DFT results

compound  space group  theory  result
B$_2$AlP$_3$  Imm2, No. 44  PBEsol  volume of the conventional unit cell (Z = 2) 169.8 Å³
FeOsCl$_8$  Immm, No. 71  r2SCAN+U+rVV10  volume of the unit cell 473.2 Å³; number of formula units Z 2
HfRu$_2$As$_2$  I4/mmm, No. 139  r²SCAN  unit cell volume (10 atoms) 163.1 Å³; volume per atom 16.31 Å³
CSi$_2$  Imm2, No. 44  PBEsol  cell volume 154.0 Å³; number of formula units Z 4
CaScInCl6  P-31c  r2SCAN+rVV10  unit-cell volume 526.7 Å³; number of atoms in the cell 18
argyrodite Li$_6$PO$_5$Br  -  SOGGA  cell volume (52 atoms) 563.1 Å³
LaTi2SbO6  Cm  AM05  volume of the unit cell 244.7 Å³; number of atoms in the cell 20; volume per atom 12.24 Å³
ZrTi$_7$S$_8$  P$\bar{6}$m2, No. 187  GFN1-xTB (tight binding)  volume of the unit cell 257.9 Å³; number of formula units Z 1; volume per atom 16.12 Å³
La$_4$Ge$_2$I$_3$  P$\bar{3}$m1, No. 164  r2SCAN+rVV10  unit cell volume (Z = 1) 318.7 Å³
SiO2  Fd-3m  PBEsol+U  unit-cell volume 411.1 Å³; number of atoms in the cell 24; volume per atom 17.13 Å³
PdO$_2$F  C222$_1$, No. 20  vdW-DF-C09  volume of the conventional unit cell (Z = 4) 179.9 Å³
PbGeAs$_2$  R3m, No. 160  rev-vdW-DF2  volume of the unit cell (hexagonal axes) 381.3 Å³; number of formula units Z 3